DFT results

Crystal & Space group & Theory & Calculated SOC-corrected minimum direct gap [eV] \\
\hline
ZrH$_{2}$Te & R3m, No. 160 & DFT (r2SCAN) & 0.81 \\